First-principles data

1. SnCd2Hg2Se5 [I-4m2]: AK13 (remark: doubtful) orientationally averaged effective hole mass (harmonic average) 4.262 m_0
2. C22H18N4O6S2 [P21/c], +1.5% uniaxial strain along [100], other dimensions held: r²SCAN+D3(BJ)-ATM orientationally averaged effective hole mass (harmonic average) 4.315 m_0, strain energy per atom 0.256 meV/atom, uniaxial stress (+ tensile, − compressive) 0.512 GPa
3. Sr3In3Ge2NbO14 [P321]: DFT (r2SCAN) orientationally averaged effective hole mass (harmonic average) 4.685 m_0
4. Lu2HfZrN2O4 [C2]: r²SCAN+D3(BJ) orientationally averaged effective hole mass (harmonic average) 1.039 m_0
5. zinc-blende aluminum nitride, at 6 GPa: DFT-PBEsol (remark: doubtful) orientationally averaged effective hole mass (harmonic average) 0.654 m_0
6. CsNaLiSb [P21/m]: DFT-PBEsol orientationally averaged effective hole mass (harmonic average) 1.577 m_0, GH 6.13 GPa, Young's modulus (Voigt–Reuss–Hill average) 15.76 GPa, Hill-averaged Poisson ratio 0.286, longitudinal sound velocity vl (polycrystalline) 2.535 km s⁻¹
7. Y2NBr3 [C2/m]: DFT (r2SCAN) orientationally averaged effective hole mass (harmonic average) 2.934 m_0, highest Gamma-point phonon wavenumber of the calculated cell 588.2 1/cm
8. Fr2S3 [Cmc21]: r²SCAN+D3(BJ)-ATM+SOC orientationally averaged effective hole mass (harmonic average) 3.218 m_0
9. SrCaAl2O5 [Cm]: WC (remark: doubtful) orientationally averaged effective hole mass (harmonic average) 1.355 m_0
10. Sr2Ca2SiGe [Imma], -1.5% biaxial strain in the (001) plane: MVS orientationally averaged effective hole mass (harmonic average) 0.439 m_0
11. ZnLuGaSe2STe [P1]: optB88-vdW (remark: doubtful) orientationally averaged effective hole mass (harmonic average) 0.514 m_0
12. LiLu2RuO6 [P21/c]: DFT (r2SCAN) (remark: doubtful) orientationally averaged effective hole mass (harmonic average) 2.141 m_0